Simulation summary

With r2SCAN, we obtain for Mg4AgAu2 (R-3m) a CIE L* of 86, a color coordinate a* of 8, a color parameter b* of 2 and a CIELAB chroma C* of 8. With r2SCAN, we obtain for Mg₁₄ZnAl (P4/mmm) a CIE L* of 96, a color coordinate a* of 0.00, a color parameter b* of 0.00 and a CIELAB chroma C* of 0.00. Calculations on Mg₅Zr (P4/mmm) with r2SCAN yield a CIE L* of 92, a color coordinate a* of -1, a color parameter b* of 1 and a CIELAB chroma C* of 1. Calculations on Zr₂AlSb₃ (P4̄m2) with r2SCAN yield a CIE L* of 73, a color coordinate a* of -2, a color parameter b* of -3 and a CIELAB chroma C* of 4. With r2SCAN, we obtain for Zr6CoNi (Amm2) a CIE L* of 82, a color coordinate a* of -2, a color parameter b* of 3 and a CIELAB chroma C* of 3. With r2SCAN, we obtain for HfMnAs₂ (P3̄m1) a CIE L* of 74, a color coordinate a* of 2, a color parameter b* of 6 and a CIELAB chroma C* of 7. With r2SCAN, we obtain for LaYPdGa (Amm2) a CIE L* of 75, a color coordinate a* of 4, a color parameter b* of 4 and a CIELAB chroma C* of 6. Calculations on La₃Ag₂Au (P4/mmm) with r2SCAN yield a CIE L* of 80, a color coordinate a* of -11, a color parameter b* of 10 and a CIELAB chroma C* of 15.